Simulation summary

r2SCAN gives monoclinic MnFe3Al (P2_1/c, #14) a DOS at the Fermi level of 0.56 per eV per atom.

r2SCAN gives hexagonal Gd2CI (P6_3/mmc, #194) an interband part of Im ε(ω) at a photon energy of 0.5 eV of 11, an interband part of Im ε(ω) at a photon energy of 0.75 eV of 12, an interband part of Im ε(ω) at a photon energy of 1 eV of 12, an interband part of Im ε(ω) at a photon energy of 1.25 eV of 12, an interband part of Im ε(ω) at a photon energy of 1.5 eV of 6.1 and an interband part of Im ε(ω) at a photon energy of 2 eV of 4.5.

PBEsol+DMFT gives a (100) film of CuNb2O6 (about 11 Å thick (on the ordered crystal's own axes), with S for the outermost O) a maximum long-time d-shell magnetic moment in the paramagnetic phase of 0.835 μ_B and a maximum short-time (τ = 0) d-shell moment of 1.501 μ_B.

PBEsol predicts that In2Al3P5 (R3m) (-1.5% biaxial strain in the (10-10) plane) has an electron effective mass m* of 0.36 m_0.

r2SCAN predicts that IrPtZn6 (Fmmm) has an average atomic basin volume of iridium from Bader analysis of 19.1 Å^3, an average atomic basin volume of platinum from Bader analysis of 19.1 Å^3 and an average atomic basin volume of zinc from Bader analysis of 12.3 Å^3.

r2SCAN gives T′-La2PdO4 (I4/mmm, #139) a nearest-neighbour bond length d(Pd–O) of 2.03 Å and a nearest-neighbour bond length d(La–O) of 2.39 Å.

rMGGAC predicts that Mg4SSe3 (Pm-3m) (at 9 GPa) has a theoretical bandgap of 3.24 eV.

r2SCAN predicts that Ca2Ru2B2C (C2/m) has a V_zz at the Ca nucleus of -1.48 ×10²¹ V/m², an electric field gradient asymmetry η at the calcium nucleus of 0.18, a modulus of the calcium nuclear quadrupole coupling e²Qq/h of 1.46 MHz, a maximum calcium nuclear quadrupole resonance (NQR) frequency of 0.311 MHz, a V_zz at the Ru nucleus of 9.21 ×10²¹ V/m² and an electric field gradient asymmetry η at the ruthenium nucleus of 0.06.